## Bi2Ir3Ta3 [No. 160]
r2SCAN+rVV10 results
volume of the unit cell (hexagonal axes, Z = 3): 482.9 Å³
volume per atom: 20.12 Å³

## Ni37B36 [C2]
r2SCAN results
volume of the unit cell: 1174 Å³
number of atoms in the cell: 146

## Pt2LaSi2 [No. 129]
r2SCAN results
volume of the unit cell: 183.0 Å³
number of atoms in the cell: 10

## NbAu3Te4 [No. 42]
r2SCAN+rVV10 results
volume of the unit cell: 924.8 Å³
number of formula units Z: 4

## Sr2LiPO [No. 123]
SevenNet-0+D3(BJ) (machine-learned potential) results
volume of the unit cell: 101.2 Å³
number of formula units Z: 1

## C9H9NO2 [P-1]
rVV10 results
volume of the unit cell: 368.0 Å³
number of atoms in the cell: 42
volume per atom: 8.762 Å³

## PdNiFe2 [No. 139]
r2SCAN results
volume of the unit cell (8 atoms): 99.76 Å³
volume per atom: 12.47 Å³

## BiAuO2 [No. 194]
PBEsol results
volume of the unit cell: 145.9 Å³
number of formula units Z: 2

## Co3Mo [No. 166]
MACE-MPA-0 (machine-learned potential) results
volume of the unit cell (hexagonal axes, 36 atoms): 416.2 Å³

## LiYbTe2 [R-3m]
r2SCAN results
volume of the unit cell (hexagonal axes): 335.0 Å³
number of atoms in the cell: 12

## L12-ordered PtFe3
MEAM (force field) results
volume of the unit cell: 50.44 Å³
number of formula units Z: 1

## AlPt6Co [No. 123]
PET-OMat-S (machine-learned potential) results
volume of the unit cell: 118.8 Å³
number of formula units Z: 1

## ScPtZn [Cmcm]
r2SCAN results
volume of the unit cell: 205.2 Å³
number of formula units Z: 4

## Co2WNb3 [No. 123]
PBEsol results
volume of the unit cell (Z = 1): 88.82 Å³

## Al2Mo5TiC4 [No. 156]
r2SCAN results
volume of the unit cell (12 atoms): 148.7 Å³

## BiSnCu [No. 186]
optB88-vdW results
volume of the unit cell: 154.8 Å³
number of formula units Z: 2
volume per atom: 25.80 Å³

## Li2BaTiO4 [I-42m]
r2SCAN results
volume of the unit cell (Z = 2): 212.6 Å³
volume per atom: 13.29 Å³

## theta-TaN [P-6m2]
PET-MAD-S 1.6 (machine-learned potential) results
volume of the unit cell (Z = 1): 21.47 Å³

## GaAlNa2S4 [No. 82]
r2SCAN+rVV10 results
volume of the unit cell (16 atoms): 353.3 Å³

## inverse perovskite PbBa3O
PBE+D3(BJ) results
volume of the unit cell (5 atoms): 169.1 Å³
volume per atom: 33.83 Å³

## TaFe2 [P63/mmc]
MACE-MPA-0 (a learned potential that was trained on PBE), at its own relaxed structure and not DFT's results
volume of the unit cell: 157.8 Å³
number of atoms in the cell: 12

## La2FeGe2 [C2/m]
r2SCAN results
volume of the unit cell (Z = 4): 478.0 Å³

## SnGa4S7 [No. 7]
HSEsol results
volume of the unit cell (Z = 2): 546.2 Å³

## LiGeSb [P63mc]
r2SCAN+SOC results
volume of the unit cell (Z = 2): 145.0 Å³